r2SCAN meta-GGA run on LuNi4Sn (F-43m) finished: net moment per formula unit = 0.00 μB
r2SCAN meta-GGA run on HfV2Zn4 (P-6m2) finished: net moment per formula unit = 0.00 μB
r2SCAN meta-GGA run on CoNb8Mo3O32 (P1) (remark: the magnetic order is undecided) finished: net moment per formula unit = 3.00 μB
HSEsol run on SmSF (P4/nmm) (remark: other calculations of this phase find no net moment) finished: net moment per formula unit = 5.00 μB